Simulation summary

## AlTe (R3m)
r2SCAN+rVV10 results
unit-cell volume (hexagonal axes): 376.6 Å³
number of atoms in the cell: 12
volume per atom: 31.38 Å³

## TiTaCr4 (F-43m)
MACE-MPA-0 (machine-learned potential) results
unit-cell volume: 330.0 Å³
number of formula units Z: 4

## Sb2Se2Te (C2/m)
r2SCAN+rVV10 results
unit-cell volume: 289.0 Å³
number of formula units Z: 2
volume per atom: 28.90 Å³

## BaSrCdCl6 (Imm2)
GGA-PBEsol results
unit-cell volume: 487.5 Å³
number of atoms in the cell: 18

## CuGaSi (F-43m)
PET-OMat-S (machine-learned potential) results
unit-cell volume (Z = 4): 194.4 Å³
volume per atom: 16.20 Å³

## Cu9Ga13S24 (P-4)
HSE06+D3 results
unit-cell volume: 871.2 Å³
number of formula units Z: 1

## TaRh2Te6 (C2/m)
r2SCAN+rVV10 results
unit-cell volume (18 atoms): 453.2 Å³

## KBBF (R-3c)
r2SCAN+rVV10 results
unit-cell volume (hexagonal axes): 604.3 Å³
number of formula units Z: 6

## ZrNiSi2 (P4/mmm)
GGA-PBEsol results
unit-cell volume: 56.61 Å³
number of formula units Z: 1

## cubic strontium zirconate (Pm-3m)
PET-MAD-S 1.6+D3(BJ) (machine-learned potential) results
unit-cell volume: 70.54 Å³
number of formula units Z: 1

## CdIn2GeP4 (I-42m)
r²SCAN results
unit-cell volume: 385.3 Å³
number of formula units Z: 2

## L12 MnNi3 (Pm-3m)
WC results
unit-cell volume (Z = 1): 43.39 Å³

## Mg4BeSi5F30 (P1)
r²SCAN results
unit-cell volume (Z = 1): 431.2 Å³

## InGaBP3 (P3m1)
GGA-PBEsol results
unit-cell volume: 112.6 Å³
number of atoms in the cell: 6

## GeBiInTe4 (I-4m2)
AM05 results
unit-cell volume (Z = 2): 436.1 Å³
volume per atom: 31.15 Å³

## Sr2HgO2Br2 (C2/m)
r2SCAN-L results
unit-cell volume: 331.7 Å³
number of atoms in the cell: 14

## KNaBeGeCl6 (R3)
r²SCAN results
unit-cell volume (hexagonal axes): 839.0 Å³
number of atoms in the cell: 30

## Sc2AsSe (R-3m)
r²SCAN results
unit-cell volume (hexagonal axes, Z = 3): 246.1 Å³

## B2 GaRu (Pm-3m)
PET-OMat-S (machine-learned potential) results
unit-cell volume (2 atoms): 27.85 Å³

## Ac5AgS4 (P4/mmm)
r2SCAN+rVV10 results
unit-cell volume (Z = 2): 587.2 Å³

## Pt3Ag (Cmmm)
r²SCAN results
unit-cell volume (8 atoms): 124.8 Å³
volume per atom: 15.60 Å³

## L12 PtAu3
r²SCAN results
unit-cell volume: 67.78 Å³
number of atoms in the cell: 4

## Ag5CuAu2 (Pmm2)
MACE-MPA-0 (machine-learned potential) results
unit-cell volume (Z = 1): 138.6 Å³

## 3R-molybdenum disulfide
DFT-LDA results
unit-cell volume (hexagonal axes, 9 atoms): 151.5 Å³
volume per atom: 16.83 Å³

## Rb2LiErCl6 (Fm-3m)
r2SCAN+rVV10 results
unit-cell volume (Z = 4): 1060 Å³

## Bi6PoTe2 (P-3m1)
r2SCAN+D4 results
unit-cell volume (Z = 1): 321.8 Å³

## NiAs-type magnesium sulfide (P63/mmc)
HSE results
unit-cell volume: 70.19 Å³
number of atoms in the cell: 4

## KZn2InSe4 (I222)
PET-OMat-S+D3(BJ) (machine-learned potential) results
unit-cell volume: 434.3 Å³
number of atoms in the cell: 16

## Ca3SSe2 (Immm)
SCAN+rVV10 results
unit-cell volume: 299.7 Å³
number of atoms in the cell: 12
volume per atom: 24.97 Å³

## Ba2OI2 (Ibam)
GGA-PBE results
unit-cell volume (Z = 4): 744.0 Å³

## AgInSn (P63mc)
PET-OMat-S (machine-learned potential) results
unit-cell volume: 152.3 Å³
number of atoms in the cell: 6

## Mg2Y3Tl (P-3m1)
mBEEF results
unit-cell volume: 163.1 Å³
number of formula units Z: 1
volume per atom: 27.19 Å³